DFT results

r2SCAN+rVV10 gives ordered Mg0.4Cd0.6S [C2/m] a modulus of elasticity in shear of 45 GPa and a Young's modulus (Y) of 115 GPa. r2SCAN gives ScIr3B2 (scandium iridium boride) [P6/mmm] a modulus of elasticity in shear of 150 GPa, a Young's modulus (Y) of 380 GPa, a Poisson ratio of 0.27, a density of 13.9 g/cc, a bulk modulus of 273 GPa and a Ranganathan–Ostoja-Starzewski anisotropy index of 0.01. r2SCAN predicts that intermetallic Pr3Rh2Tl3 [P-62m] has a modulus of elasticity in shear of 27 GPa and a Young's modulus (Y) of 73 GPa. r2SCAN+rVV10 predicts that SrSnS2 (strontium tin sulfide) [Pm] has a modulus of elasticity in shear of 23 GPa and a Young's modulus (Y) of 58 GPa. r2SCAN predicts that LiNb10O18 [P21/c] has a modulus of elasticity in shear of 84.9 GPa, a Young's modulus (Y) of 219 GPa, a Poisson ratio of 0.29, a density of 5.71 g/cc, a bulk modulus of 167 GPa and a Ranganathan–Ostoja-Starzewski anisotropy index of 0.78. r2SCAN gives CaFe2Ge2 (calcium iron germanide) [C2/m] a modulus of elasticity in shear of 54.9 GPa, a Young's modulus (Y) of 135 GPa, a Poisson ratio of 0.23, a density of 5.75 g/cc, a bulk modulus of 81.5 GPa and a Ranganathan–Ostoja-Starzewski anisotropy index of 0.18. r2SCAN gives NiPt3 [Imm2] a modulus of elasticity in shear of 72.5 GPa, a Young's modulus (Y) of 197 GPa, a Poisson ratio of 0.36, a density of 18.4 g/cc, a bulk modulus of 236 GPa and a Ranganathan–Ostoja-Starzewski anisotropy index of 1.5. PBEsol predicts that Zr4Rh2N (zirconium rhodium nitride) [Fd-3m] has a modulus of elasticity in shear of 65 GPa and a Young's modulus (Y) of 174 GPa. r2SCAN gives Ta5GaSi2 [I4/mcm] a modulus of elasticity in shear of 144 GPa, a Young's modulus (Y) of 354 GPa, a Poisson ratio of 0.23, a density of 13.3 g/cc, a bulk modulus of 220 GPa and a Ranganathan–Ostoja-Starzewski anisotropy index of 0.03. r2SCAN+rVV10 predicts that KAuCl4 (potassium gold chloride) [P2_1/c] has a modulus of elasticity in shear of 6.5 GPa, a Young's modulus (Y) of 17.2 GPa, a Poisson ratio of 0.32, a density of 3.88 g/cc, a bulk modulus of 15.9 GPa and a Ranganathan–Ostoja-Starzewski anisotropy index of 0.82. Experimentally, it has a density of 3.75 g/cm³ (monoclinic). r2SCAN predicts that Hf6CoSb2 (hafnium cobalt antimonide) [P-62m] has a modulus of elasticity in shear of 78.6 GPa, a Young's modulus (Y) of 197 GPa, a Poisson ratio of 0.25, a density of 12.4 g/cc, a bulk modulus of 133 GPa and a Ranganathan–Ostoja-Starzewski anisotropy index of 0.13. r2SCAN+rVV10 predicts that TlAuH2Cl8 [P-1] has a modulus of elasticity in shear of 5.1 GPa, a Young's modulus (Y) of 13.1 GPa, a Poisson ratio of 0.29, a density of 3.86 g/cc, a bulk modulus of 10.0 GPa and a Ranganathan–Ostoja-Starzewski anisotropy index of 3.3.